{"formula": "Co2PdSn4", "sg": "R-3m, rhombohedral", "xc": "r²SCAN", "states at Fermi level with spin-orbit coupling [per eV per atom]": 0.53}
{"formula": "ordered Y2Ga0.5Al0.5N3", "sg": "C2/m, monoclinic", "xc": "GGA-PBEsol", "hole mass (harmonic mean over directions) [m_e]": 0.477}
{"formula": "Zr3MnRh2", "sg": "P4/mmm, tetragonal", "xc": "r²SCAN", "resistivity times mean free path along worst axis [×10⁻¹⁶ Ω m²]": 59.6}
{"formula": "ordered Ba0.5Ca0.5Te2", "sg": "P4/nbm, tetragonal", "case": "I substituting for Te (ITe)", "xc": "r²SCAN+rVV10 with HSE06 band edges", "transition level above valence band (0/-1) [eV]": 0.32, "transition level below conduction band (0/-1) [eV]": 0.53}
{"formula": "ZnWO4", "sg": "P-43m", "xc": "HSE", "computed least direct gap [eV]": 6.19, "computed band gap with spin-orbit coupling [eV]": 5.99, "density [g/cm³]": 6.51, "energy above competing phases [meV/atom]": 94, "observed": "ZnWO4 (sanmartinite, P2/c): density = 7.872 g/cm³ (X-ray density)"}
{"formula": "KCeHgCl6", "sg": "P-31c, trigonal", "xc": "r²SCAN+rVV10", "computed least direct gap [eV]": 0.98, "computed band gap with spin-orbit coupling [eV]": 0.94}
{"formula": "HfCoSi", "sg": "Pnma, orthorhombic", "case": "+2.4% biaxial strain in the (001) plane", "xc": "r²SCAN", "remark": "doubtful", "energy relative to the unstrained cell [meV/atom]": 15.32}
{"formula": "RbOH", "sg": "Cmc21", "xc": "r²SCAN", "spontaneous polarisation [μC/cm²]": 13.7, "switching barrier upper bound [meV/atom]": 18.0, "polar well depth upper bound [meV/atom]": 18.0, "ideal switching field upper bound [MV/cm]": 23.4, "non-polar reference's energy above the crystal [meV/atom]": 18.0}
{"formula": "Ca5MgZn2", "sg": "I4/mcm, tetragonal", "xc": "r²SCAN", "states at the Fermi level per eV per atom of its element (Ca 3d)": 0.77, "states at the Fermi level per eV per atom of its element (Zn 3d)": 0.006}
{"formula": "V3Mn2Fe", "sg": "Cmmm, orthorhombic", "xc": "r²SCAN", "shear modulus [GPa]": 90, "Young's modulus [GPa]": 208}
{"formula": "monoclinic Dy2O3", "sg": "C2/m", "case": "O vacancy, site 4i at 0.03 0 0.66, in the growth that favours it most", "xc": "r²SCAN with HSE06 band edges", "formation energy with Fermi level at valence band top (charge +2) [eV]": -7.35, "formation energy with Fermi level at valence band top (charge +1) [eV]": -3.67, "formation energy with Fermi level at valence band top (charge 0) [eV]": 0.66, "formation energy with Fermi level at valence band top (charge -1) [eV]": 5.77, "formation energy with Fermi level at valence band top (charge -2) [eV]": 11.14}
{"formula": "C3H14FInN2O6P2", "sg": "P-1, triclinic", "xc": "r²SCAN+rVV10", "elastic constant (C11) [GPa]": 81.0, "elastic constant (C12) [GPa]": 21.8, "elastic constant (C13) [GPa]": 31.9, "elastic constant (C22) [GPa]": 32.8, "elastic constant (C23) [GPa]": 23.4, "elastic constant (C33) [GPa]": 34.2}
{"formula": "ScSi on Si(111), with segregated F", "xc": "r²SCAN with HSE06 band edges", "remark": "this method failed its lab check", "electron barrier [eV]": 0.39, "hole barrier [eV]": 0.73}
{"formula": "Y2Pt3InSi4", "sg": "P-4m2, tetragonal", "xc": "r²SCAN", "resistivity times mean free path along worst axis [×10⁻¹⁶ Ω m²]": 46.6}
{"formula": "CaPd2Ga3", "sg": "P6/mmm, hexagonal", "xc": "r²SCAN", "absorption of a small sphere in water (400 to 700 nm) [μm²/μm³]": 25, "absorption of a small sphere in water (700 to 1350 nm) [μm²/μm³]": 3.8}
{"formula": "RbSbS2", "sg": "P-1, triclinic", "case": "interstitial H (H_i)", "xc": "HSE", "transition level above valence band (+1/-1) [eV]": 1.69, "transition level below conduction band (+1/-1) [eV]": 1.00}